First-principles data

At the DFT (PBEsol) level, K3Li5S4 [P-43m, no. 215] shows a ΔHf of -1.03 eV atom⁻¹. According to DFT (PBEsol), K4BeP2 [R-3m] has a ΔHf of -0.36 eV atom⁻¹. According to optB88-vdW, Ni2Cu3 [Immm, no. 71] (remark: doubtful: it includes the strain energy of another functional's geometry) has a ΔHf of 0.03 eV atom⁻¹. According to DFT (r2SCAN), LuSc2Ru [I-42m] has a ΔHf of -0.35 eV atom⁻¹. According to PBE0, magnesite (MgCO3) [R-3c, no. 167] has a ΔHf of -2.12 eV atom⁻¹. As measured, MgCO3 (R-3c) has a formation enthalpy of -1096 kJ/mol (298 K). According to DFT (PBE), NaBaInP2 [Cmc21, no. 36] has a ΔHf of -0.68 eV atom⁻¹. According to DFT (r2SCAN), Cs2CuAuSe6 [C2, no. 5] has a ΔHf of -0.56 eV atom⁻¹. At the r2SCAN+D4 level, N3O5F [P1, no. 1] shows a ΔHf of -0.29 eV atom⁻¹.